Task: estimate the rigid-ion Morse (force field) result for SnSiO₄ (P2₁/c).
Answer: cell volume V 120.8 Å³ and number of formula units Z 2

Q: What does r2SCAN+rVV10 give for K₆EuI₈ (Fm-3m)?
A: The volume of the unit cell (Z = 4) is 2716 Å³.

Task: estimate the BEEF-vdW result for Ta₂W₃Ti₄ (P-3m1).
Answer: unit-cell volume 150.7 Å³ and number of formula units Z 1

Task: estimate the r2SCAN-L result for cadmium tetraphosphide (P2₁/c).
Answer: conventional cell volume 207.5 Å³ and number of atoms in the cell 10

Q: What does rev-vdW-DF2 give for LaScSbTe (R3m)?
A: The unit-cell volume (hexagonal axes, Z = 3) is 358.7 Å³ and the volume per atom is 29.90 Å³.

Q: What does GGA-PBEsol give for Cd₂Hg₃Te₅ (R3m)?
A: The conventional cell volume (hexagonal axes) is 1031 Å³ and the number of formula units Z is 3.

Task: estimate the HSE result for Ca₂AsH (P4/nmm).
Answer: cell volume V (8 atoms) 160.2 Å³ and volume per atom 20.03 Å³

Q: What does GGA-PBEsol give for Bi2TiO5 (Cmc21)?
A: The unit cell volume (Z = 4) is 482.9 Å³ and the volume per atom is 15.09 Å³.